DFT results

| Formula | Space group | System | Theory | LDA equilibrium volume [Å³ per atom] | LDA formation energy [eV atom⁻¹] |
|---|---|---|---|---|---|
| Ti5B8N | R-3m | compare: mixture | LDA | 8.32 | -1.257 |